DFT results

TaV2WTe8 (Imm2)
functional: PBEsol+DMFT
electronic heat capacity coefficient γ: 42.17 mJ/(mol K²)

KSrC2O6 (C2/c, #15)
functional: r2SCAN
energy above hull: 73 meV/atom
cohesive energy: 5.45 eV/atom
states at Fermi level: 0.44 per eV per atom
unenhanced Sommerfeld coefficient: 10.5 mJ/(mol K²)
density: 2.74 g/cm³

Ag4PdLa (F-43m, #216)
functional: r2SCAN
energy above hull: 70 meV/atom
cohesive energy: 3.50 eV/atom
states at Fermi level: 0.68 per eV per atom
unenhanced Sommerfeld coefficient: 9.60 mJ/(mol K²)
density: 9.45 g/cm³

B20 manganese monosilicide (MnSi) (P2_13, #198)
functional: r2SCAN
energy above hull: 0.0 meV/atom
cohesive energy: 4.28 eV/atom
states at Fermi level: 0.25 per eV per atom
unenhanced Sommerfeld coefficient: 1.16 mJ/(mol K²)
density: 5.83 g/cm³
experiment: Sommerfeld coefficient 38 mJ/(mol K²) (early sample of moderate quality, heat capacity), density 5.9 g/cm³ (given as specific gravity)

Y3RhAg2 (Cmmm)
functional: r2SCAN
energy above hull: 6 meV/atom
cohesive energy: 4.43 eV/atom
states at Fermi level: 0.64 per eV per atom
unenhanced Sommerfeld coefficient: 9.06 mJ/(mol K²)
density: 7.20 g/cm³

Hf2Zr3Si4 (P21/c)
functional: r2SCAN
energy above hull: 56 meV/atom
cohesive energy: 6.26 eV/atom
states at Fermi level: 0.48 per eV per atom
unenhanced Sommerfeld coefficient: 10.08 mJ/(mol K²)
density: 7.53 g/cm³
formation energy with spin-orbit coupling: -0.873 eV/atom

ZnAuZr (P-6m2, #187)
functional: r2SCAN
energy above hull: 34 meV/atom
cohesive energy: 4.03 eV/atom
states at Fermi level: 0.53 per eV per atom
unenhanced Sommerfeld coefficient: 3.78 mJ/(mol K²)
density: 11.07 g/cm³
formation energy with spin-orbit coupling: -0.533 eV/atom

Co4SbAs3 (Pm)
functional: r2SCAN
energy above hull: 80 meV/atom
cohesive energy: 3.86 eV/atom
states at Fermi level: 0.48 per eV per atom
unenhanced Sommerfeld coefficient: 9.12 mJ/(mol K²)
density: 8.42 g/cm³
formation energy with spin-orbit coupling: -0.103 eV/atom